Calculations on GaSnBrCl$_{4}$ (space group C2/m, monoclinic) with r2SCAN+rVV10 yield a hole density of states mass of 2.2 m_e, an effective density of valence states at 300 K of 8.1e+19 per cm³ and a distance to the next valence band of 0.18 eV.